Calculated properties

With r2SCAN+U, we obtain for FeO2 (P2/c) a total magnetic moment per formula unit of 0.00 μB.

With r²SCAN, we obtain for Zr2TiGeO8 (Cmmm) a magnetic moment per formula unit of 0.00 μB.

With r2SCAN+rVV10, we obtain for PbSbTe (P3m1) a net moment per formula unit of 0.00 μB.

With r2SCAN+rVV10, we obtain for BaGe2S5 (P31m) a magnetic moment of 0.00 μB/formula unit.

With r2SCAN+U, we obtain for Mn2Sb2O7 (C2/m) a total spin moment of 0.00 μB per formula unit.

Calculations on AgAuF4 (P4/mbm) with rev-vdW-DF2 yield a M_tot per f.u. of 0.00 Bohr magnetons.

Calculations on Zr2FeCo2 (Immm) with r²SCAN yield a total spin moment of 0.00 μB/formula unit.

Calculations on TaWFeB2 (Cmmm) with r²SCAN yield a total spin moment per formula unit of 0.00 μB.

With r²SCAN, we obtain for α-MnAs (P63/mmc) a total magnetic moment of 3.67 μB/formula unit.

Calculations on IrCuSb (P63/mmc) with r2SCAN+rVV10 yield a M_tot per f.u. of 0.00 Bohr magnetons.

With r2SCAN+rVV10, we obtain for Ti2TaS6 (P-31m) a total spin moment per formula unit of 0.00 μB.

With r2SCAN+rVV10, we obtain for ScSCl (Pmmn) a magnetic moment of 0.00 μB/formula unit.

With PBEsol, we obtain for BaMnS2O8 (R-3) a net moment per formula unit of 5.00 μB.

Calculations on C16H12MnN8 (C2/c) with r2SCAN+rVV10 yield a M_tot per f.u. of 0.00 Bohr magnetons.

With r²SCAN, we obtain for double perovskite Sr2EuSbO6 a magnetic moment of 6.0 μB per formula unit.

With r2SCAN+rVV10, we obtain for BaCaCl4 (P21/m) a magnetic moment of 0.00 μB/formula unit.

Calculations on TiRh (P4/mmm) with PBE yield a net moment per formula unit of 0.00 μB.

With r²SCAN, we obtain for Tm3N2S (P-3m1) (remark: 4f moments left out) a magnetic moment per formula unit of 0.00 μB.

With r²SCAN, we obtain for WNi (I41/amd) a net moment per formula unit of 0.93 μB.

Calculations on Ni3Sn-type UPt3 with r2SCAN-L yield a total spin moment of 0.23 μB per formula unit.

With vdW-DF-cx, we obtain for ScRhO3 (R3c) a total magnetic moment per formula unit of 0.00 μB.

With vdW-DF-C09, we obtain for MnPdS2 (R-3m) (remark: other calculations of this phase find no net moment) a total magnetic moment per formula unit of 1.97 μB.

With r2SCAN+rVV10, we obtain for Sr2MnAlSe5 (Cmc21) a total magnetic moment of 4.00 μB per formula unit.

Calculations on PbMnO4 (Pbcn) with r2SCAN+U (remark: the magnetic order is undecided) yield a magnetic moment per formula unit of 3.0 μB.

Calculations on In2GePo (I-42d) with r2SCAN+rVV10 yield a net magnetic moment of 0.00 μB/formula unit.

With BLYP, we obtain for CeVO4 (I41/amd) a total spin moment per formula unit of 1.00 μB.

Calculations on MnTiSiO5 (C2/c) with r2SCAN+U yield a total magnetic moment of 0.00 μB per formula unit.

With r²SCAN, we obtain for Mg2OTe (Pmmn) a net magnetic moment of 0.00 μB/formula unit.

Calculations on CsNaPd4As4 (C2/m) with r²SCAN yield a total magnetic moment of 0.00 μB/formula unit.

With r²SCAN, we obtain for Li2FeVF7 (Imm2) (remark: another spin order may be lower) a total magnetic moment of 2.00 μB/formula unit.

With PBEsol, we obtain for MgRhH3 (Pm-3m) a total spin moment of 0.00 μB per formula unit.

With M06-SX, we obtain for CaPuO4 (R-3m) a total spin moment of 2.00 μB per formula unit.